At the r2SCAN meta-GGA level, scheelite-type LiBiMo2O8 (I-4, No. 82) shows a volume of 12.8 Å³ per atom.
According to r2SCAN meta-GGA, the (110) surface of Hf2Ga (I4/mcm) has a surface energy of 2.22 J/m².
According to r2SCAN meta-GGA, orthorhombic CaZn10Ga2 (Fmmm, No. 69) has a reflectance (450 nm) of 77 %, a reflectance (550 nm) of 78 %, a reflectance (633 nm) of 77 % and a reflectance (650 nm) of 77 %.
According to HSE06 hybrid DFT, the silicon self-interstitial in orthorhombic K3ErSi3O8(OH)2 (Pnma, No. 62) (remark: further charges may be stable; 4f levels left out) has a transition level above valence band (+2/+1) of 3.66 eV, a transition level below conduction band (+2/+1) of 2.88 eV, a transition level above valence band (+1/0) of 5.11 eV and a transition level below conduction band (+1/0) of 1.43 eV.
At the HSE06 hybrid DFT level, monoclinic BaY4Si5O17 (P21/m, No. 11) shows a computed band gap of 6.64 eV.
According to r2SCAN meta-GGA, amorphous Si87Al13 oxynitride with 76% N (remark: a learned potential made the glass) has a static dielectric constant of 8.037.
According to r2SCAN+rVV10, orthorhombic K4SnTe2Se2 (Pnma, No. 62) has a highest phonon frequency of 258 cm-1, a highest longitudinal phonon frequency at gamma of 258 cm-1, a mean phonon frequency of 104 cm-1, a Debye temperature of the mean phonon frequency of 199 K, a widest phonon gap of 35 cm-1 and a zero point energy of 19.3 meV/atom.
At the LAK level, tetragonal HfZrAg2 (P4mm, No. 99) shows a volume of 20.9 Å³ per atom.
According to r2SCAN meta-GGA, orthorhombic Ba6Mn5OS15 (C2221, No. 20) has a mean Bader charge (Ba) of 1.52 e, a mean Bader charge (Mn) of 1.39 e, a mean Bader charge (O) of -1.13 e and a mean Bader charge (S) of -1.00 e.
Experimentally, KBr (Fm-3m) has a C44 of 5 GPa (NaCl type, single crystal). At the revPBE+D3 level, rocksalt potassium bromide shows an elastic constant C33 of 37.5 GPa, an elastic constant C44 of 4.2 GPa and an elastic constant C66 of 4.2 GPa.
According to r2SCAN+rVV10, CaCd3Se4 (P-43m) has a bulk modulus of 48 GPa.
At the HSE06 + SOC level, holes in tetragonal Ta3Ga2 (P4/mbm, No. 127) shows a highest power factor over relaxation time (300 K) of 1.8 ×10¹⁰ W/(m K² s), a highest power factor over relaxation time (600 K) of 6.9 ×10¹⁰ W/(m K² s) and a highest power factor over relaxation time (900 K) of 13 ×10¹⁰ W/(m K² s).
According to r2SCAN meta-GGA, a neutral vacant sulfur site in tetragonal CuInGeS4 (I-4, No. 82) (S-rich) has a formation energy of 1.83 eV.
According to r2SCAN meta-GGA, trigonal Hf3NbC2As2 (P3m1, No. 156) has a states at the Fermi level per eV per atom of its element (Hf 5d) of 0.55, a states at the Fermi level per eV per atom of its element (Nb 4d) of 1.02, a states at the Fermi level per eV per atom of its element (C 2p) of 0.091, a states at the Fermi level per eV per atom of its element (As 4s) of 0.015 and a states at the Fermi level per eV per atom of its element (As 4p) of 0.23.
According to HSE06 hybrid DFT, monoclinic SrCa2Zr3N6 (C2/m, No. 12) has a mean distance from Ca to its 6 nearest neighbours of 2.525 Å and a mean distance from Sr to its 6 nearest neighbours of 2.563 Å.
According to r2SCAN meta-GGA, orthorhombic YMg5In6 (Immm, No. 71) has a states at the Fermi level per eV per atom of its element (Y 4d) of 0.90, a states at the Fermi level per eV per atom of its element (In 5s) of 0.082 and a states at the Fermi level per eV per atom of its element (In 5p) of 0.41.